Simulation summary

ZnLaCoAl2 in P4/mmm, #123 by DFT-PBEsol -> frequency of the lowest Γ-point optical mode (negative values denote imaginary frequencies) 58.50 1/cm
La2Ru3Fe in R-3m, #166 by DFT-PBEsol -> frequency of the lowest Γ-point optical mode (negative values denote imaginary frequencies) 45.93 1/cm
Ag2ZnSnTe4 in I-4, #82, +0.75% (001) biaxial strain by DFT (LDA) -> frequency of the lowest Γ-point optical mode (negative values denote imaginary frequencies) 32.12 1/cm
Ag3Ga in Pm-3m, #221, -1.6% (111) biaxial strain by DFT-HSE06 -> frequency of the lowest Γ-point optical mode (negative values denote imaginary frequencies) 85.18 1/cm
GaIn6P2As5 in R3m, #160 by DFT-PBEsol -> frequency of the lowest Γ-point optical mode (negative values denote imaginary frequencies) 26.05 1/cm
AuInPd2 in P4mm, #99 by DFT-HSE06 -> frequency of the lowest Γ-point optical mode (negative values denote imaginary frequencies) 86.94 1/cm
RhPt2Ga2 in P-3m1 by DFT (LDA) -> frequency of the lowest Γ-point optical mode (negative values denote imaginary frequencies) 95.90 1/cm
TiPdGe in P-6m2, #187 by SevenNet-l3i5 (machine-learned potential) -> frequency of the lowest Γ-point optical mode (negative values denote imaginary frequencies) 97.71 1/cm